Calculated properties

Formula, Symmetry, Functional, Formation energy per atom [eV per atom]
YPtNiIn intermetallic, P6₃mc, r²SCAN, -0.77
AlF₅Ge, Immm, r²SCAN, -3.02